DFT results

beryllium monosulfide (BeS) (P-3m1, no. 164) by hybrid DFT (HSE06) => theoretical energy gap 4.5 eV; vs experiment: BeS (F-43m): band gap 5.5 eV
A-type lanthanum sesquioxide by hybrid DFT (HSE06) => theoretical energy gap 5.3 eV; vs experiment: band gap 5.5 eV
Ga4GeSb2Te (I-4, no. 82) by hybrid DFT (HSE06) => theoretical energy gap 0.8 eV
RbK2(CO3)2 (R-3m) by DFT (r2SCAN) => theoretical energy gap 0.0 eV
Mg2SnGeN4 (Pmn2_1, no. 31), -1.5% uniaxial deformation along [100], cell otherwise fixed by DFT (PBEsol) => theoretical energy gap 1.5 eV
NaAg3ZrSe4 (P-43m, no. 215) by evGW0@r2SCAN => theoretical energy gap 2.2 eV
NiPt9Sn2 (P4/mmm, no. 123) by DFT (r2SCAN) => theoretical energy gap 0.0 eV
SrSnSe2 (R-3m, no. 166) by HSE12 => theoretical energy gap 1.8 eV